1. monoclinic BiYRa2O6 (space group C2/m): r²SCAN ε(0) 23.4
2. CaAl2Se4 (space group Cccm): r²SCAN ε(0) 11.1
3. hexagonal CdCaAsH (space group P6_3mc): PBEsol (remark: doubtful) ε(0) 16.5
4. pyrochlore iron trifluoride: r2SCAN+U and HSE06 ε(0) 6.0
5. rhombohedral Zn2Mg3Se2Te3 (space group R3m): PBEsol (remark: doubtful) ε(0) 9.5
6. monoclinic BeK2O2 (space group P2_1/c): r²SCAN ε(0) 7.8
7. Li2VSiO5 (space group P4/nmm): r2SCAN+U, with HSE06's ε∞ ε(0) 11.8
8. TlTaF6 (space group R-3): PBEsol ε(0) 6.1
9. monoclinic CuY3O6 (space group P2/m): PBEsol (remark: doubtful) ε(0) 18.6
10. monoclinic PrKGeSe4 (space group P2_1): r2SCAN and r2SCAN+rVV10 ε(0) 10.2
11. CaAgInF6 (space group P42nm): r²SCAN ε(0) 6.5
12. TeSeO6 (space group Pnn2): PBEsol (remark: doubtful) ε(0) 12.0
13. tetragonal AlGa4P5 (space group I-4): PBEsol ε(0) 12.2
14. monoclinic Ga2BaSi2O8 (space group C2/c): r²SCAN ε(0) 7.9; vs experimental value: Ga2BaSi2O8 (phase not stated): static permittivity = 7.6 (ceramic, microwave frequency)
15. Cd4ZnSe5 (space group R3m): r2SCAN and r2SCAN+rVV10 ε(0) 9.9
16. Mg2ScPN4 (space group Pmn21): r²SCAN ε(0) 10.3
17. hexagonal SnCuLa3Se7 (space group P6_3): r2SCAN and r2SCAN+rVV10 ε(0) 16.8
18. monoclinic Ta2FeMg2O8 (space group C2/c): r2SCAN+U and HSE06 ε(0) 13.9
19. monoclinic MnSiP5 (space group Cm): r²SCAN ε(0) 21.9
20. Fe2OF3 (space group Amm2): r2SCAN+U and HSE06 ε(0) 11.0
21. Sn5O(PO4)6 (space group R-3): r²SCAN ε(0) 7.9
22. cubic InAl3As4 (space group P-43m), external pressure of 3 GPa: PBEsol ε(0) 12.3
23. cubic HfK2PoO6 (space group Fm-3m): PBEsol (remark: doubtful) ε(0) 21.2
24. orthorhombic ZnCs2H4 (space group Pnma): r²SCAN ε(0) 7.2
25. hexagonal GaSrPO (space group P6_3mc): r²SCAN ε(0) 11.5
26. orthorhombic H3O5LiS (space group Pna2_1): r²SCAN ε(0) 6.1
27. orthorhombic AuKRbAs (space group Ama2): PBEsol (remark: doubtful) ε(0) 13.1
28. Rh2O3(II)-type indium sesquioxide: r²SCAN ε(0) 13.5
29. trigonal HfLaSbO6 (space group P312): r²SCAN ε(0) 16.7
30. cubic VIrIn7O8 (space group F-43m): r2SCAN+U and HSE06 ε(0) 18.0
31. LaBiAl2O6 (space group R3), +3% biaxial strain in the (0001) plane: r²SCAN ε(0) 75.3
32. monoclinic Ga2Na2OSe3 (space group C2): PBEsol ε(0) 11.0